Calculated properties

TiHf<sub>2</sub>C<sub>3</sub> (#139), fixed Hf<sub>2</sub>ZrC<sub>3</sub> cell; BEEF-vdW; DOS near E<sub>F</sub> (about ±0.2 eV): 0.146 states/eV per atom
Ni<sub>2</sub>YLa<sub>2</sub>B<sub>2</sub>N<sub>3</sub> (#139), (100) surface, 3.6 Å slab; DFT-HSE06 (remark: doubtful); DOS near E<sub>F</sub> (about ±0.2 eV): 0.344 states/eV per atom
Fe<sub>3</sub>UB<sub>2</sub> (#191), +3% (0001) biaxial strain; rSCAN; DOS near E<sub>F</sub> (about ±0.2 eV): 0.606 states/eV per atom; energy relative to the unstrained structure: 31.68 meV atom⁻¹; direction-averaged in-plane stress σ<sub>ip</sub> (positive for tension): 15.34 GPa
RuMo<sub>2</sub> (#139); DFT-HSE06; DOS near E<sub>F</sub> (about ±0.2 eV): 0.838 states/eV per atom; ⟨v<sub>F</sub>⟩: 5.524 10⁵ m/s
AlIn<sub>3</sub>P<sub>4</sub> (#166), uniaxial strain ε = -3% along [0001]; DFT-PBEsol; DOS near E<sub>F</sub> (about ±0.2 eV): 0.459 states/eV per atom; energy relative to the unstrained structure: 4.655 meV atom⁻¹; uniaxial stress (tension positive): -2.366 GPa
Al<sub>3</sub>Ru<sub>2</sub> (#139); DFT-PBEsol; DOS near E<sub>F</sub> (about ±0.2 eV): 0.265 states/eV per atom
W<sub>2</sub>TaS<sub>6</sub> (#8), uniaxial strain ε = -0.8% along [010]; GAM; DOS near E<sub>F</sub> (about ±0.2 eV): 0.310 states/eV per atom
W<sub>5</sub>Ta<sub>3</sub> (#123), (110) surface, 11.3 Å slab; DFT-r2SCAN; DOS near E<sub>F</sub> (about ±0.2 eV): 0.638 states/eV per atom
ZnHgSnTe<sub>3</sub> (#107), at a pressure of 1 GPa; vdW-DF3-opt2; DOS near E<sub>F</sub> (about ±0.2 eV): 0.387 states/eV per atom
L12 AlPt<sub>3</sub>, -3.6% (001) biaxial strain; DFT-r2SCAN; DOS near E<sub>F</sub> (about ±0.2 eV): 0.628 states/eV per atom; ⟨v<sub>F</sub>⟩: 4.061 10⁵ m/s; energy relative to the unstrained structure: 49.47 meV atom⁻¹; direction-averaged in-plane stress σ<sub>ip</sub> (positive for tension): -15.89 GPa
CuRh<sub>2</sub>Pd<sub>2</sub> (#63); HSEsol; DOS near E<sub>F</sub> (about ±0.2 eV): 1.013 states/eV per atom
Ni<sub>2</sub>Si (#189); HSE03; DOS near E<sub>F</sub> (about ±0.2 eV): 0.220 states/eV per atom
Ta<sub>2</sub>Nb<sub>2</sub>CN<sub>3</sub> (#156), fixed Nb<sub>2</sub>Mo<sub>2</sub>CN<sub>3</sub> cell; DFT-PBEsol; DOS near E<sub>F</sub> (about ±0.2 eV): 0.484 states/eV per atom
GaAu<sub>2</sub>Mg (#194), +1.5% (11-20) biaxial strain, out-of-plane dimension fixed; WC; DOS near E<sub>F</sub> (about ±0.2 eV): 0.223 states/eV per atom; energy relative to the unstrained structure: 5.927 meV atom⁻¹; direction-averaged in-plane stress σ<sub>ip</sub> (positive for tension): 3.405 GPa
Ni<sub>3</sub>O<sub>4</sub> (#65), +3% (001) biaxial strain; MS-PBEl; DOS near E<sub>F</sub> (about ±0.2 eV): 0.741 states/eV per atom
GaSb2BAs4 (P3m1), on the lattice of GaAl2BAs4; DFT-r2SCAN; DOS near E<sub>F</sub> (about ±0.2 eV): 0.420 states/eV per atom